Simulation summary

Formula & Space group & Method & Result \\
\hline
monoclinic Pt$_{5}$Rh$_{5}$Nb$_{2}$ & C2/m, No. 12 & DFT-r2SCAN & Nb-4d N(E$_{F}$) per eV per Nb atom 0.40; Rh-4d N(E$_{F}$) per eV per Rh atom 1.14; Pt-5d N(E$_{F}$) per eV per Pt atom 0.59 \\
tetragonal Ga$_{2}$Zn$_{2}$Sr & I4/mmm, No. 139 & DFT-r2SCAN & Sr-4d N(E$_{F}$) per eV per Sr atom 0.47; Zn-3d N(E$_{F}$) per eV per Zn atom 0.012; Ga-4s N(E$_{F}$) per eV per Ga atom 0.061; Ga-4p N(E$_{F}$) per eV per Ga atom 0.40 \\
tetragonal Zn$_{3}$Ba$_{2}$Sb$_{2}$O$_{2}$ & I4/mmm, No. 139 & DFT-r2SCAN & Ba-5d N(E$_{F}$) per eV per Ba atom 0.009; Zn-3d N(E$_{F}$) per eV per Zn atom 0.002; Sb-5s N(E$_{F}$) per eV per Sb atom 0.00; Sb-5p N(E$_{F}$) per eV per Sb atom 0.087; O-2p N(E$_{F}$) per eV per O atom 0.002 \\
orthorhombic AlV & Pmma, No. 51 & DFT-r2SCAN & V-3d N(E$_{F}$) per eV per V atom 0.94; Al-3p N(E$_{F}$) per eV per Al atom 0.17 \\